## amorphous Si41H29N25C5 (1.886 g/cm3)
r2SCAN+rVV10 results
remark: a learned potential made the glass
tensile modulus: 70.937 GPa
bond length (mean): 1.918 angstrom
formation energy per atom: -0.397 eV per atom
calculated pressure: -1.829 GPa

## amorphous Si76C16H8 at 2.123 g/cm³
r2SCAN+rVV10 results
remark: a learned potential made the glass
tensile modulus: 103.823 GPa
bond length (mean): 2.233 angstrom
formation energy per atom: 0.304 eV per atom
calculated pressure: -3.954 GPa